Calculated properties

According to r2SCAN+rVV10, Y6SiP2Te3 (C2/m) has a convex hull distance ΔE_hull of 7 meV per atom, a cohesive energy of 5.45 eV atom⁻¹, a DOS at the Fermi level of 0.33 per eV per atom, an unrenormalised electronic heat capacity coefficient of 9.2 mJ/(mol K²), a mass density of 5.32 g/cm^3 and a formation energy E_f calculated with spin–orbit coupling (SOC) of -1.656 eV atom⁻¹.

At the r2SCAN level, Ti6VRh5 (Cmmm) shows a convex hull distance ΔE_hull of 0.0 meV per atom, a cohesive energy of 5.73 eV atom⁻¹, a DOS at the Fermi level of 0.71 per eV per atom, an unrenormalised electronic heat capacity coefficient of 20.0 mJ/(mol K²) and a mass density of 8.07 g/cm^3.

At the r2SCAN level, LaMnRuGe2 (I-4m2) shows a convex hull distance ΔE_hull of 17 meV per atom, a cohesive energy of 4.92 eV atom⁻¹, a DOS at the Fermi level of 0.33 per eV per atom, an unrenormalised electronic heat capacity coefficient of 3.85 mJ/(mol K²) and a mass density of 7.76 g/cm^3.

According to r2SCAN, DyPdPb (P-62m) (remark: 4f levels left out) has a convex hull distance ΔE_hull of 0.0 meV per atom, a DOS at the Fermi level of 0.29 per eV per atom, an unrenormalised electronic heat capacity coefficient of 2.04 mJ/(mol K²), a mass density of 11.74 g/cm^3 and a formation energy E_f calculated with spin–orbit coupling (SOC) of -0.821 eV atom⁻¹.

At the r2SCAN level, Y2ZnAl3 (P63/mmc) shows a convex hull distance ΔE_hull of 39 meV per atom, a cohesive energy of 3.93 eV atom⁻¹, a DOS at the Fermi level of 0.72 per eV per atom, an unrenormalised electronic heat capacity coefficient of 10.14 mJ/(mol K²) and a mass density of 4.52 g/cm^3.

According to r2SCAN, Mg₄Rh₂In₅ (P2/m) has a convex hull distance ΔE_hull of 71 meV per atom, a cohesive energy of 2.98 eV atom⁻¹, a DOS at the Fermi level of 0.40 per eV per atom, an unrenormalised electronic heat capacity coefficient of 10.3 mJ/(mol K²) and a mass density of 6.40 g/cm^3.

According to r2SCAN, Sc5NbCo6 (Immm) has a convex hull distance ΔE_hull of 0.0 meV per atom, a cohesive energy of 4.87 eV atom⁻¹, a DOS at the Fermi level of 0.33 per eV per atom, an unrenormalised electronic heat capacity coefficient of 9.2 mJ/(mol K²) and a mass density of 6.07 g/cm^3.

According to r2SCAN, C36 TiCr₂ (P6₃/mmc) has a convex hull distance ΔE_hull of 91 meV per atom, a cohesive energy of 3.80 eV atom⁻¹, a DOS at the Fermi level of 0.52 per eV per atom, an unrenormalised electronic heat capacity coefficient of 3.69 mJ/(mol K²) and a mass density of 6.35 g/cm^3.